Calculated properties

VMgO3 [#63] was studied in r2SCAN, with HSE06's ε∞, where its top of the phonon spectrum at Γ with the LO–TO correction applied equals 1086 cm⁻¹.